Compound  Symmetry  Method  Remark  Result
Rb4BaAs2  Pnma  r²SCAN+rVV10  -  unit cell volume 1208 Å³; number of formula units Z 4; volume per atom 43.14 Å³
H4SnNBr3  R3  DFT-PBEsol  -  unit cell volume (hexagonal axes) 563.4 Å³; number of atoms in the cell 27; volume per atom 20.87 Å³
Fe3GaN  Cmcm  DFT-HSE06  doubtful  unit cell volume (20 atoms) 245.5 Å³
TiTa4Ge3  I4/mcm  DFT-r2SCAN  -  unit cell volume (Z = 4) 521.0 Å³; volume per atom 16.28 Å³
Nb3SeS8  C2/m  HSE06+D3(BJ)  -  unit cell volume 443.9 Å³; number of atoms in the cell 24
HfV2O6  Pbcn  r²SCANh  -  unit cell volume (Z = 4) 364.3 Å³
Mg13Pt2  P-1  DFT-r2SCAN  -  unit cell volume 317.1 Å³; number of formula units Z 1
PtN2O7  P-1  r²SCAN+rVV10  -  unit cell volume (80 atoms) 1014 Å³